compound, theory, remark, result, measured
Ca2Pt3O8(0001) on a MgPSe3(0001) substrate, r2SCAN+rVV10, -, W_sep 0.42 J m⁻²; shortest film–substrate distance 3.20 Å; interface dipole 1.43 eV, -
CuAu(101) on TiSi2(010) (C49 structure), r2SCAN+rVV10, -, W_sep 2.95 J m⁻²; work of adhesion (limited to the metal's work of cohesion) 2.81 J m⁻²; Young–Dupré contact angle 0 degrees; equilibrium interfacial distance d0 1.77 Å, -
cubic CdS(110) on a RbGeI3(110) substrate, r2SCAN+rVV10, -, W_sep 0.288 J m⁻²; shortest film–substrate distance 3.03 Å; interface dipole 0.540 eV, -
Ba4Sb2O(001) on a NaN3(01-12) substrate, r2SCAN+rVV10, -, W_sep 0.478 J m⁻²; shortest film–substrate distance 2.84 Å; interface dipole 0.00238 eV, -
CdP2(010) on a Gd2Ti2O7(100) substrate, r2SCAN+rVV10, -, W_sep 0.73 J m⁻²; shortest film–substrate distance 2.16 Å; interface dipole 0.08 eV, -
P21/m TaSe3(10-1) on F-43m AlSb(110), r2SCAN+rVV10, this method failed a lab check: work of separation, W_sep 0.262 J m⁻², -
ZnP2(001) on a CaMoO4(001) substrate, r2SCAN+rVV10, -, W_sep 0.652 J m⁻²; shortest film–substrate distance 2.09 Å; interface dipole 0.518 eV, -
Ti2InN(0001) on a Cu(111) substrate, r2SCAN+rVV10, -, W_sep 4.29 J m⁻²; shortest film–substrate distance 2.42 Å; work function difference (Ti2InN minus Cu) -0.101 eV, -
Pb(111)/Al2O3(11−20) (corundum type), r2SCAN+rVV10, this method failed a lab check: a work of adhesion's change between two substrates, W_sep 0.46 J m⁻²; work of adhesion (limited to the metal's work of cohesion) 0.46 J m⁻²; Young–Dupré contact angle 90 degrees, "Pb on Al2O3 (α): work of adhesion = 0.19 J/m² ((0001) face, liquid metal, in Ar + H2, sessile drop contact angle)"
CoAl(110)/B-terminated aluminium diboride-type TaB2(0001), r2SCAN+rVV10, -, W_sep 3.72 J m⁻²; work of adhesion (limited to the metal's work of cohesion) 3.72 J m⁻²; Young–Dupré contact angle 67 degrees; equilibrium interfacial distance d0 1.88 Å, -
I-4 ZnIn2Se4(001) on P4/nmm SrTiN2(001), r2SCAN+rVV10, -, W_sep 1.14 J m⁻²; shortest film–substrate distance 2.11 Å; interface dipole 1.98 eV, -
TiN(100) on a SrTiO3(100) substrate, r2SCAN+rVV10, this method failed a lab check: work of separation, W_sep 1.57 J m⁻², -
P-3m1 TiS2(0001) on F-43m InP(110), r2SCAN+rVV10, -, W_sep 0.319 J m⁻²; shortest film–substrate distance 2.16 Å; interface dipole 1.33 eV, -
Ti3AlC2(0001) on a hexagonal MoS2(0001) substrate, r2SCAN+rVV10, this method failed a lab check: work of separation, W_sep 2.99 J m⁻², -
Ca2ZnN2(001) on an InN(10-10) substrate, r2SCAN+rVV10, -, W_sep 1.29 J m⁻²; shortest film–substrate distance 2.25 Å; interface dipole -2.67 eV, -
RhTe(10-10) on a SrGd2O4(001) substrate, r2SCAN+rVV10, this method failed a lab check: work of separation, W_sep 0.54 J m⁻², -
YbIn(110) on a hexagonal BN(0001) substrate, r2SCAN+rVV10, this method failed a lab check: work of separation, W_sep 0.334 J m⁻², -
P63/mmc C(0001) on P-3m1 SnSe2(0001), r2SCAN+rVV10, this method failed a lab check: work of separation, W_sep 0.301 J m⁻², -
Mo(110)/W-terminated tungsten carbide-type WC(0001), r2SCAN+rVV10, -, W_sep 6.15 J m⁻²; work of adhesion (limited to the metal's work of cohesion) 6.15 J m⁻²; Young–Dupré contact angle 35 degrees; equilibrium interfacial distance d0 2.33 Å, -
BP(111)B on an InN(11-20) substrate, r2SCAN+rVV10, -, W_sep 2.22 J m⁻²; shortest film–substrate distance 1.34 Å; interface dipole 0.26 eV, -
"I4/mmm In(101) on Cmcm Hf3AlN(010), fit 4", r2SCAN+rVV10, -, W_sep 3.06 J m⁻²; shortest film–substrate distance 3.04 Å; work function difference (In minus Hf3AlN) -0.303 eV, -
TmN(100) on a Cu2HgSiTe4(110) substrate, r2SCAN+rVV10, -, W_sep 0.93 J m⁻²; shortest film–substrate distance 1.88 Å; interface dipole -2.20 eV, -
Ta4AlC3(0001) on a RbAgO(110) substrate, r2SCAN+rVV10, this method failed a lab check: work of separation, W_sep 2.91 J m⁻², -
tetragonal HfO2(001) on a Ca2ZnN2(001) substrate, r2SCAN+rVV10, -, W_sep 1.17 J m⁻²; shortest film–substrate distance 2.30 Å; interface dipole 1.19 eV, -
Al3Sc(111)/CrB-type NbB(111), r2SCAN+rVV10, -, W_sep 3.24 J m⁻²; work of adhesion (limited to the metal's work of cohesion) 3.00 J m⁻²; Young–Dupré contact angle 0 degrees; equilibrium interfacial distance d0 1.89 Å, -
cubic CdS(110) on an InAs(110) substrate, r2SCAN+rVV10, -, W_sep 1.20 J m⁻²; shortest film–substrate distance 2.56 Å; interface dipole 0.251 eV, -
ZrSe2(0001) on a CsPbCl3(110) substrate, r2SCAN+rVV10, -, W_sep 0.189 J m⁻²; shortest film–substrate distance 3.26 Å; interface dipole -0.357 eV, -
ZrGe(001) on a Gd2BiO2(101) substrate, r2SCAN+rVV10, -, W_sep 1.74 J m⁻²; shortest film–substrate distance 2.14 Å; work function difference (ZrGe minus Gd2BiO2) 0.214 eV, -
As2Te3(100) on a LaBO3(100) substrate, r2SCAN+rVV10, -, W_sep 0.30 J m⁻²; shortest film–substrate distance 3.08 Å; interface dipole -0.01 eV, -
SnO(001) on a SrS(100) substrate, r2SCAN+rVV10, -, W_sep 0.28 J m⁻²; shortest film–substrate distance 3.58 Å; interface dipole 0.22 eV, -
K(110) on a GaGeTe(0001) substrate, r2SCAN+rVV10, this method failed a lab check: work of separation, W_sep 0.44 J m⁻², -
Ir(001) on LiCl(110) (rock salt structure), r2SCAN+rVV10, this method failed a lab check: a work of adhesion's change between two substrates, W_sep 0.80 J m⁻²; work of adhesion (limited to the metal's work of cohesion) 0.80 J m⁻²; Young–Dupré contact angle 141 degrees, -